Computed values

Within r2SCAN+rVV10, YAuSb (space group P3m1) is found to have a unscreened plasma energy of free electrons of 4.19 eV, a least unscreened plasma energy over polarisations of 4.01 eV, a lowest plasmon of 6.32 eV, a sunlight absorbed by an opaque piece of 53 %, a daylight through a 10 nm film of 28 % and a width of hyperbolic range of 0.00 eV.

Within HSE06 + spin-orbit coupling, Ag3AsS4 (space group P-43n) is found to have a undoped Seebeck coefficient (900 K) of -458 μV/K.